{"formula": "hexagonal zinc indium sulfide", "sg": "P-3m1, no. 164", "xc": "r2SCAN+rVV10", "stiffness coefficient c11 [GPa]": 102, "stiffness coefficient c12 [GPa]": 44.3, "stiffness coefficient c13 [GPa]": 17.9, "stiffness coefficient c33 [GPa]": 40.0, "stiffness coefficient c44 [GPa]": 7.8, "stiffness coefficient c14 [GPa]": -1.9}
{"formula": "Li2Mg2(SO4)3", "sg": "Pbcn, no. 60", "case": "magnesium vacancy (VMg)", "xc": "r2SCAN with HSE06 band edges", "zero-phonon line energy E_ZPL for capture of an electron by the defect with charge -1 [eV]": 4.59, "lattice relaxation energy for electron capture by the -1 charge state [eV]": 1.72, "mean energy of the phonons coupled to electron capture by a center of charge -1 [meV]": 98, "lower bound on the HR factor for electron capture at charge -1": 17.5, "classical electron capture barrier for charge state -1 [eV]": 1.21, "PL peak position for radiative electron capture by the -1 charge state [eV]": 2.88}
{"formula": "CrMnPt6", "sg": "P4/mmm", "xc": "PBEsol+SOC", "magnetic moment [μ_B/atom]": 0.84}
{"formula": "Zr2Sb", "sg": "I4/mmm, no. 139", "case": "(001)-oriented surface", "xc": "DFT (r2SCAN)", "workfunction [eV]": 3.26}